First-principles data

When FeCo8 (C2/m) is calculated with DFT-PBEsol, the conventional cell volume (Z = 2) is 189.3 Å³ and the volume per atom is 10.52 Å³.
We ran DFT-HSE06 on HgZnGe2P3As (P1) and found that its conventional cell volume is 174.7 Å³ and its number of formula units Z is 1.
When Na2PdBr5 (C2/c) is calculated with r2SCAN+rVV10, the conventional cell volume is 871.0 Å³ and the number of atoms in the cell is 32.
When ZrSr6O8 (Fm-3m) is calculated with DFT-PBEsol, the conventional cell volume is 1028 Å³ and the number of formula units Z is 4.
We ran MACE-MPA-0 (machine-learned potential) on CuPt-ordered InGaP2 (R3m) and found that its conventional cell volume (hexagonal axes) is 286.6 Å³ and its number of formula units Z is 3.
We ran vdW-DF on Au5La (P4/mmm) and found that its conventional cell volume is 132.1 Å³ and its number of formula units Z is 1.
We ran PET-OMAD-S (machine-learned potential) on Bi2O2Se (I4/mmm) and found that its conventional cell volume is 181.9 Å³ and its number of formula units Z is 2.
We ran HSE06+D3 on calomel (HgCl) and found that its conventional cell volume is 230.3 Å³, its number of atoms in the cell is 8 and its volume per atom is 28.78 Å³.
When In5CoLu (P4/mmm) is calculated with DFT-r2SCAN, the conventional cell volume (Z = 1) is 150.5 Å³.
When HfBa2S2Se2 (I4/mmm) is calculated with DFT-HSE06, the conventional cell volume (14 atoms) is 403.6 Å³.
We ran r2SCAN+rVV10 on CrCd12As23 (P1) and found that its conventional cell volume is 893.5 Å³ and its number of formula units Z is 1.
We ran MACE-MPA-0 (machine-learned potential) on CO2 (C2) and found that its conventional cell volume (24 atoms) is 232.0 Å³.
We ran DFT-r2SCAN on Ti2GeSi3 (C2) and found that its conventional cell volume is 173.2 Å³, its number of formula units Z is 2 and its volume per atom is 14.43 Å³.
When TaLaO4 (P2/c) is calculated with r2SCAN+D3(BJ)-ATM, the conventional cell volume is 164.6 Å³ and the number of formula units Z is 2.
When MnNi3La2Si4 (P-4m2) is calculated with DFT-HSE06 (remark: doubtful), the conventional cell volume is 167.7 Å³ and the number of atoms in the cell is 10.
When InBa2Sb2F (P42/mcm) is calculated with r2SCAN+rVV10, the conventional cell volume (12 atoms) is 390.0 Å³ and the volume per atom is 32.50 Å³.